Simulation summary

Task: estimate the GW (G0W0@r2SCAN) result for S2 Sc2 Te1 [Immm, orthorhombic] (+3% equibiaxial strain in (001), other strain components zero).
Answer: theoretical lowest direct bandgap 2.639 eV

Task: estimate the AK13 result for Ge4 S7 Sb2 [R-3m, rhombohedral].
Answer: theoretical lowest direct bandgap 0.837 eV

Task: estimate the AK13 result for Cs4Au2SbP [Amm2].
Answer: theoretical lowest direct bandgap 2.037 eV

Task: estimate the HLE17 result for Bi1 O4 Sc1 [Cmmm, orthorhombic].
Answer: theoretical lowest direct bandgap 0.448 eV

Task: estimate the r2SCAN result for Cd3 Se3 Te1 Zn1 [Cm, monoclinic] (under an applied pressure of 3 GPa).
Answer: theoretical lowest direct bandgap 1.030 eV

Q: What does evGW0@PBEsol give for O7 Sc2 Ti2 [C2/m, monoclinic] (cell parameters taken from Sc2Si2O7)?
A: The theoretical lowest direct bandgap is 6.296 eV.

Task: estimate the PBE0-1/3 result for ordered Hf0.75Zr0.25O2 [P-4m2, tetragonal] ((100) biaxial strain, ε = -1.5%).
Answer: theoretical lowest direct bandgap 7.540 eV

Q: What does WC give for ordered Sn0.125Si0.875 [P-4m2, tetragonal]?
A: The theoretical lowest direct bandgap is 0.267 eV.

Task: estimate the DSH result for Cl4 Cu1 In1 [I-4, tetragonal].
Answer: theoretical lowest direct bandgap 5.160 eV

Task: estimate the HISS result for Ba1 Cr2 O5 [Pmmn, orthorhombic] (uniaxially strained by +3% along [001]).
Answer: theoretical lowest direct bandgap 3.871 eV

Task: estimate the RS-DDH result for Al1 B1 Ga1 In1 P4 [Pm, monoclinic] (uniaxially strained by -1.2% along [001]).
Answer: theoretical lowest direct bandgap 1.156 eV

Task: estimate the PBEsol result for Cd1 Te1(010) surface [Pbca, orthorhombic] (9.2 Å thick film).
Answer: theoretical lowest direct bandgap 1.666 eV
As measured, bulk Cd1 Te1 (zincblende, F-43m) has a band gap of 1.56 eV (300 K).